Calculated properties

Task: estimate the HSE06+D3 result for Sb<sub>2</sub>SeTe<sub>2</sub> (space group C2/m, No. 12).
Answer: conventional cell volume (Z = 6) 915.9 Å³ and volume per atom 30.53 Å³

Q: What does r2SCAN give for Pt (space group Fm-3m)?
A: The volume of the conventional unit cell (4 atoms) is 61.33 Å³ and the volume per atom is 15.33 Å³.

Q: What does r2SCAN give for Ca<sub>2</sub>AsS (space group R-3m, No. 166)?
A: The unit cell volume (hexagonal axes) is 297.2 Å³, the number of formula units Z is 3 and the volume per atom is 24.77 Å³.

Q: What does PBEsol give for HfMn2AsP (space group P4/mmm)?
A: The unit cell volume (Z = 2) is 136.2 Å³.

Q: What does r2SCAN give for titanium nickel nitride (Ti<sub>4</sub>Ni<sub>2</sub>N) (space group Fd-3m, No. 227)?
A: The cell volume is 1425 Å³ and the number of atoms in the cell is 112.

Task: estimate the HSE06 result for lead tin telluride (Pb<sub>6</sub>SnTe<sub>7</sub>) (space group R-3m, No. 166).
Answer: volume of the unit cell (hexagonal axes) 1438 Å³, number of atoms in the cell 42 and volume per atom 34.25 Å³

Task: estimate the r²SCAN+rVV10 result for Ca<sub>3</sub>PI<sub>3</sub> (space group Pm-3m, No. 221).
Answer: unit-cell volume 231.7 Å³, number of formula units Z 1 and volume per atom 33.10 Å³

Q: What does r2SCAN give for MgAu<sub>2</sub>AgAl<sub>2</sub> intermetallic (space group P-3m1, No. 164)?
A: The volume of the unit cell (6 atoms) is 100.5 Å³.

Q: What does PET-MAD-S 1.6 (machine-learned potential) give for Ca2Si3C (space group R32)?
A: The unit cell volume (hexagonal axes, Z = 6) is 636.3 Å³.

Q: What does r2SCAN give for TiAgCu2 (space group Pmm2)?
A: The cell volume is 114.2 Å³ and the number of formula units Z is 2.

Q: What does PBEsol give for Be4CoAl (space group F-43m)?
A: The unit cell volume (Z = 4) is 208.4 Å³.

Task: estimate the HSE06 result for SrC2-II (space group C2/c).
Answer: unit cell volume 231.1 Å³ and number of atoms in the cell 12

Task: estimate the r2SCAN result for MnRhIrGa intermetallic (space group F-43m, No. 216).
Answer: volume of the conventional unit cell (Z = 4) 220.3 Å³ and volume per atom 13.77 Å³

Task: estimate the vdW-DF2 result for Nb (space group Im-3m, No. 229).
Answer: conventional cell volume 38.58 Å³, number of atoms in the cell 2 and volume per atom 19.29 Å³

Task: estimate the MS0 result for tetragonal zircon BiVO4 (space group I41/amd).
Answer: cell volume (Z = 4) 347.1 Å³

Task: estimate the PBE result for scandium copper indium oxide (ScCu<sub>2</sub>InO<sub>4</sub>) (space group P2/m, No. 10).
Answer: unit cell volume 109.9 Å³ and number of atoms in the cell 8

Task: estimate the LDA result for cesium potassium palladium chloride (CsKPdCl<sub>4</sub>) (space group Pmmm, No. 47).
Answer: volume of the conventional unit cell (7 atoms) 204.9 Å³

Q: What does PBE give for BaLi2GeS4 (space group I-42m)?
A: The cell volume (Z = 2) is 366.4 Å³ and the volume per atom is 22.90 Å³.

Task: estimate the rMS-RPBEl result for barium aluminum molybdenum oxide (Ba<sub>3</sub>Al<sub>2</sub>MoO<sub>9</sub>) (space group P-3m1, No. 164).
Answer: unit cell volume 189.7 Å³ and number of formula units Z 1

Q: What does HSE06 give for Sr<sub>4</sub>ZnIn intermetallic (space group P4/mmm, No. 123)?
A: The unit cell volume is 240.3 Å³ and the number of formula units Z is 1.

Task: estimate the vdW-DF-cx result for rhombohedral As<sub>2</sub>Te<sub>3</sub>.
Answer: unit cell volume (hexagonal axes, 15 atoms) 411.0 Å³

Q: What does r²SCAN+D3(BJ) give for C4H9As7 (space group P21/m)?
A: The cell volume V is 609.2 Å³ and the number of formula units Z is 2.

Q: What does r2SCAN give for YPdTl (space group P-62m)?
A: The unit cell volume (Z = 3) is 199.3 Å³.

Task: estimate the r2SCAN result for lanthanum niobium oxide (LaNbO<sub>4</sub>) (space group P2<sub>1</sub>/c, No. 14).
Answer: conventional cell volume (24 atoms) 330.2 Å³ and volume per atom 13.76 Å³